Calculated properties

formula & space group & case & method & δ(Sn) relative to CaSnO3 or SnO2 [mm/s] & nuclear quadrupole splitting of Sn [mm/s] & main component Vzz of the EFG tensor at Sn [×10²¹ V/m²] & EFG asymmetry parameter η at the Sn site \\
\hline
Ca2SnMoO6 & P21/c & 119Sn Mössbauer spectrum & r2SCAN & 0.17 & 0.50 & -5.77 & 0.54 \\